Simulation summary

According to r2SCAN+rVV10, Fm-3m VN(100) on I-42d CuPN2(101) has a shortest nearest-neighbor distance across the interface of 1.85 Å and an interface dipole of -1.44 eV.